First-principles data

PBEsol+DMFT run on ordered Ta0.25Nb0.75O2 (Immm) finished: Sommerfeld coefficient γ = 3.246 mJ/(mol K²)
r2SCAN meta-GGA run on Zr5Sb3N (P63/mcm) finished: energy above the convex hull = 30 meV atom⁻¹, crystal binding energy relative to isolated atoms = 5.59 eV per atom, DOS at the Fermi level = 0.63 per eV per atom, bare Sommerfeld coefficient = 13.50 mJ/(mol K²), D_calc = 7.82 g/cm^3, spin-orbit-corrected formation energy per atom = -1.048 eV per atom
r2SCAN meta-GGA run on LiScPtIn (F-43m) finished: energy above the convex hull = 0.0 meV atom⁻¹, crystal binding energy relative to isolated atoms = 4.30 eV per atom, DOS at the Fermi level = 0.66 per eV per atom, bare Sommerfeld coefficient = 6.20 mJ/(mol K²), D_calc = 8.67 g/cm^3, spin-orbit-corrected formation energy per atom = -0.874 eV per atom
PBEsol+DMFT run on Mg3Rh2Cu (110) (P4/mmm), slab thickness = 8.9 Å finished: Sommerfeld coefficient γ = 8.748 mJ/(mol K²)
r2SCAN meta-GGA run on La3LuBeS7 (P63) finished: heat capacity Cv at 50 K = 77 J/(mol K), heat capacity Cv at 100 K = 166 J/(mol K), heat capacity Cv at 200 K = 246 J/(mol K), heat capacity Cv at 298 K = 271 J/(mol K), heat capacity Cv at 600 K = 292 J/(mol K), heat capacity Cv at 1000 K = 296 J/(mol K)
r2SCAN meta-GGA run on Cu6Ag (Immm) finished: energy above the convex hull = 57 meV atom⁻¹, crystal binding energy relative to isolated atoms = 3.69 eV per atom, DOS at the Fermi level = 0.30 per eV per atom, bare Sommerfeld coefficient = 4.90 mJ/(mol K²), D_calc = 9.41 g/cm^3
r2SCAN meta-GGA run on Ca2GaSn4 (I4/mmm) finished: energy above the convex hull = 140 meV atom⁻¹, crystal binding energy relative to isolated atoms = 3.21 eV per atom, DOS at the Fermi level = 0.52 per eV per atom, bare Sommerfeld coefficient = 8.47 mJ/(mol K²), D_calc = 5.38 g/cm^3, spin-orbit-corrected formation energy per atom = -0.351 eV per atom
r2SCAN meta-GGA run on Ca2Ru2B2C (C2/m) finished: energy above the convex hull = 36 meV atom⁻¹, crystal binding energy relative to isolated atoms = 5.58 eV per atom, DOS at the Fermi level = 0.56 per eV per atom, bare Sommerfeld coefficient = 9.31 mJ/(mol K²), D_calc = 4.77 g/cm^3
r2SCAN meta-GGA run on BaMg4In8 (I4/mmm) finished: energy above the convex hull = 37 meV atom⁻¹, crystal binding energy relative to isolated atoms = 2.40 eV per atom, DOS at the Fermi level = 0.38 per eV per atom, bare Sommerfeld coefficient = 11.4 mJ/(mol K²), D_calc = 5.73 g/cm^3
PBEsol+DMFT run on Ta4W3Mo4 (C2/m) finished: Sommerfeld coefficient γ = 13.75 mJ/(mol K²)
r2SCAN meta-GGA run on Y2Co3Al9 (C2/c) finished: energy above the convex hull = 0.0 meV atom⁻¹, crystal binding energy relative to isolated atoms = 4.44 eV per atom, DOS at the Fermi level = 0.41 per eV per atom, bare Sommerfeld coefficient = 13.6 mJ/(mol K²), D_calc = 4.56 g/cm^3
r2SCAN+rVV10 run on Nb2S9 (P-1) finished: vib. entropy (50 K) = 31 J/(mol K), vib. entropy (100 K) = 87 J/(mol K), vib. entropy (200 K) = 198 J/(mol K), vib. entropy (298 K) = 286 J/(mol K), vib. entropy (600 K) = 463 J/(mol K), vib. entropy (1000 K) = 600 J/(mol K)
r2SCAN meta-GGA run on chalcopyrite AgInS2 (I-42d) finished: vib. entropy (50 K) = 30.8 J/(mol K), vib. entropy (100 K) = 64.8 J/(mol K), vib. entropy (200 K) = 116.4 J/(mol K), vib. entropy (298 K) = 152.0 J/(mol K), vib. entropy (600 K) = 218.8 J/(mol K), vib. entropy (1000 K) = 269.2 J/(mol K)
DFT (PBEsol) run on B2 MgY (Pm-3m) finished: mean linear thermal expansivity at 300 K = 14.06 ppm/K, Grüneisen parameter at 300 K = 1.193, constant-pressure heat capacity at 300 K = 49.78 J/(mol K), absolute entropy at 298.15 K = 73.64 J/(mol K)
PET-MAD, harmonic, on a structure that the potential relaxed and DFT didn't run on Y3CuO5 (P21/m) finished: upper edge divided by lower edge of the lowest-frequency gap in the phonon spectrum computed with a machine-learning force field (1 without a gap) = 1, zero-point energy from a machine-learned potential = 57.4 meV atom⁻¹, S_vib (298 K, MLIP) = 204.3 J/(mol K)
r2SCAN meta-GGA run on MnRu (Pm-3m) finished: energy above the convex hull = 0.0 meV atom⁻¹, crystal binding energy relative to isolated atoms = 4.88 eV per atom, DOS at the Fermi level = 0.48 per eV per atom, bare Sommerfeld coefficient = 2.28 mJ/(mol K²), D_calc = 9.66 g/cm^3
r2SCAN+rVV10 run on non-crystalline 69.4SiO2–17.6Al2O3–12.9ZrO2 (mol%) (remark: a learned potential made the glass; the cells have voids) finished: vibrational contribution to the entropy at 300 K = 1.76 k_B per atom, vibrational zero-point energy = 96.8 meV atom⁻¹
r2SCAN meta-GGA run on RhAgZn2 (P4/mmm) finished: energy above the convex hull = 41 meV atom⁻¹, crystal binding energy relative to isolated atoms = 3.09 eV per atom, DOS at the Fermi level = 0.20 per eV per atom, bare Sommerfeld coefficient = 1.92 mJ/(mol K²), D_calc = 9.97 g/cm^3
PBEsol+DMFT run on Sc3TiSn2N2 (P3m1) finished: Sommerfeld coefficient γ = 8.056 mJ/(mol K²)
r2SCAN meta-GGA run on Ti6Sn2N (P-3m1) finished: energy above the convex hull = 0.0 meV atom⁻¹, crystal binding energy relative to isolated atoms = 5.15 eV per atom, DOS at the Fermi level = 0.66 per eV per atom, bare Sommerfeld coefficient = 13.95 mJ/(mol K²), D_calc = 6.15 g/cm^3, spin-orbit-corrected formation energy per atom = -0.767 eV per atom
PET-MAD, harmonic, at constant volume, on a structure that the potential relaxed and DFT didn't run on LaAu3Zn5 (Pnma) finished: constant-volume heat capacity CV at 298 K (MLIP, harmonic approximation) = 218.7 J/(mol K)
PBEsol+DMFT run on MoSi2 (P4/mmm), same cell size and shape as FeSi2 finished: Sommerfeld coefficient γ = 5.331 mJ/(mol K²) [measured: unstrained MoSi2 (I4/mmm): Sommerfeld coefficient 0.57 mJ/(mol K²) (low-temperature specific heat)]
r2SCAN+rVV10 run on non-crystalline As20In18Se62 (remark: a learned potential made the glass) finished: vibrational contribution to the entropy at 300 K = 5.06 k_B per atom, vibrational zero-point energy = 24.6 meV atom⁻¹
r2SCAN+rVV10 run on Ag2AsSe2S (Cmc21) finished: energy above the convex hull = 94 meV atom⁻¹, crystal binding energy relative to isolated atoms = 3.03 eV per atom, DOS at the Fermi level = 0.27 per eV per atom, bare Sommerfeld coefficient = 3.90 mJ/(mol K²), D_calc = 5.47 g/cm^3